Y8Pd2Au (C2/m)
functional: DFT-r2SCAN
single-crystal elastic constant C11: 74.0 GPa
single-crystal elastic constant C12: 35.0 GPa
single-crystal elastic constant C13: 53.2 GPa
single-crystal elastic constant C22: 96.0 GPa
single-crystal elastic constant C23: 44.6 GPa
single-crystal elastic constant C33: 78.4 GPa

Ca3Zn4Si4 (Immm)
functional: DFT-r2SCAN
heat of formation: -0.4 eV per atom

ScGa7N8 (Cm)
functional: DFT-r2SCAN
mass-specific heat capacity at 300 K: 0.444 J/g·K

AcCuF6 (C2/m)
functional: HISS
remark: doubtful
hole effective mass (harmonic mean over directions): 2.337 m_0

Sr2Pd4InSn (P-3m1)
functional: DFT-r2SCAN
DOS at E_F: 0.47 per eV per atom

K2Sn2O3 (P4_2/nnm)
functional: DFT-HSE06
calculated direct gap E_g^dir: 1.91 eV
calculated E_g^SOC: 1.89 eV

RbLaS2 (0001) with a ZrSe2 (0001) overlayer
functional: r2SCAN+rVV10
interface separation energy: 0.28 J/m2
shortest interatomic distance across the interface: 3.33 Å
interface dipole: 2.94 eV

La4Co3RuO12 (P-1)
functional: r2SCAN+U
density-of-states mass of conduction electrons: 6.6 m_0
effective density of states in the conduction band at 300 K: 4.2e+20 cm^-3
CB1–CB2 separation within the CBM spin channel: 0.01 eV
energy offset to the CBM of the other spin channel: 1.23 eV
effective mass (holes): 1.6 m_0
DOS effective mass m*_DOS (holes): 1.7 m_0

(100)-oriented TlPrMo2O8 surface (P4/nnc), top layer 2 O, then 2 O and TlPrMo2
functional: DFT-r2SCAN
remark: 4f levels left out
azimuthally averaged tensile surface stress: 1.1 N/m

NbVCu (P2_1/m)
functional: DFT-r2SCAN
average net Bader charge per Nb atom: 0.38 e
average net Bader charge per V atom: 0.24 e
average net Bader charge per Cu atom: -0.62 e

pyrochlore Y2Ge2O7 (Fd-3m), Cl on O's site, site 48f at 0.42 0.12 0.12, in the growth that favours it most
functional: r2SCAN with HSE06 band edges
formation energy with the Fermi level at midgap: 2.30 eV

Na3CuSe2 (R-3c)
functional: DFT-HSE06
calculated energy band gap: 2.9 eV